Calculated properties

r²SCAN run on Sc5Ru4In [P4/mmm, tetragonal] finished: colour parameter L* = 74, colour parameter a* = -4, CIE 1976 b* coordinate = 5, C*ab = 6
r²SCAN run on La4PdGe [Pmmn, orthorhombic] finished: colour parameter L* = 80, colour parameter a* = -3, CIE 1976 b* coordinate = 3, C*ab = 4
r²SCAN run on Fe2CoRh [P4/mmm, tetragonal] finished: colour parameter L* = 77, colour parameter a* = -1, CIE 1976 b* coordinate = -3, C*ab = 3
r²SCAN run on Sr2AgZn3Ge4 [P-4m2] finished: colour parameter L* = 73, colour parameter a* = 2, CIE 1976 b* coordinate = -4, C*ab = 5